DFT results

formula; space group; functional; result; measured
ScIn2Ga; P4/mmm; DFT (r2SCAN); "energy above the hull (EAH) 39 meV atom⁻¹; E_coh 3.31 eV per atom; total density of states (TDOS) at EF 0.45 per eV per atom; γ_band 4.24 mJ/(mol K²); density 6.86 g/cm3"; -
Zr6SnBi; Amm2; DFT (r2SCAN); "energy above the hull (EAH) 36 meV atom⁻¹; E_coh 5.30 eV per atom; total density of states (TDOS) at EF 0.66 per eV per atom; γ_band 12.40 mJ/(mol K²); density 8.01 g/cm3; formation enthalpy with spin-orbit coupling -0.321 eV per atom"; -
hexagonal Bi1 Ca1; P63/mmc; r2SCAN+rVV10; "energy above the hull (EAH) 1 meV atom⁻¹; E_coh 3.32 eV per atom; total density of states (TDOS) at EF 0.25 per eV per atom; γ_band 1.20 mJ/(mol K²); density 6.04 g/cm3; formation enthalpy with spin-orbit coupling -0.926 eV per atom"; -
orthorhombic Pt3 Sb1; Cmmm; DFT (r2SCAN); "energy above the hull (EAH) 122 meV atom⁻¹; E_coh 5.04 eV per atom; total density of states (TDOS) at EF 0.60 per eV per atom; γ_band 5.68 mJ/(mol K²); density 17.29 g/cm3; formation enthalpy with spin-orbit coupling -0.100 eV per atom"; -
cubic B6 Co22 Sb1; Fm-3m; DFT (r2SCAN); "energy above the hull (EAH) 88 meV atom⁻¹; E_coh 4.99 eV per atom; total density of states (TDOS) at EF 0.53 per eV per atom; γ_band 36.2 mJ/(mol K²); density 8.58 g/cm3; formation enthalpy with spin-orbit coupling -0.037 eV per atom"; -
monoclinic Ag1 Te1; C2/m; r2SCAN+rVV10; "energy above the hull (EAH) 30 meV atom⁻¹; E_coh 2.87 eV per atom; total density of states (TDOS) at EF 0.41 per eV per atom; γ_band 1.94 mJ/(mol K²); density 7.69 g/cm3; formation enthalpy with spin-orbit coupling -0.029 eV per atom"; Ag1 Te1 (empressite, Pnma): density = 7.61 g/cm³
hexagonal Ca1 Rh6 Si4; P-6m2; DFT (r2SCAN); "energy above the hull (EAH) 0.0 meV atom⁻¹; E_coh 5.81 eV per atom; total density of states (TDOS) at EF 0.32 per eV per atom; γ_band 8.2 mJ/(mol K²); density 8.08 g/cm3"; -
rhombohedral Ba1 Pt9 Sc2; R-3m; DFT (r2SCAN); "energy above the hull (EAH) 195 meV atom⁻¹; E_coh 5.89 eV per atom; total density of states (TDOS) at EF 0.79 per eV per atom; γ_band 22.4 mJ/(mol K²); density 15.01 g/cm3; formation enthalpy with spin-orbit coupling -0.767 eV per atom"; -
monoclinic Ni7 Rh3; C2/m; DFT (r2SCAN); "energy above the hull (EAH) 16 meV atom⁻¹; E_coh 4.88 eV per atom; total density of states (TDOS) at EF 1.08 per eV per atom; γ_band 25.6 mJ/(mol K²); density 10.19 g/cm3"; -
Mg2PdIn8; P4/mmm; DFT (r2SCAN); "energy above the hull (EAH) 41 meV atom⁻¹; E_coh 2.59 eV per atom; total density of states (TDOS) at EF 0.38 per eV per atom; γ_band 9.8 mJ/(mol K²); density 6.90 g/cm3"; -
VMnRuGa; F-43m; DFT (r2SCAN); "energy above the hull (EAH) 90 meV atom⁻¹; E_coh 4.60 eV per atom; total density of states (TDOS) at EF 0.42 per eV per atom; γ_band 4.00 mJ/(mol K²); density 8.64 g/cm3"; -
orthorhombic Pt4 Sc2 Si3; Cmce; DFT (r2SCAN); "energy above the hull (EAH) 74 meV atom⁻¹; E_coh 6.06 eV per atom; total density of states (TDOS) at EF 0.31 per eV per atom; γ_band 6.48 mJ/(mol K²); density 11.19 g/cm3; formation enthalpy with spin-orbit coupling -1.069 eV per atom"; -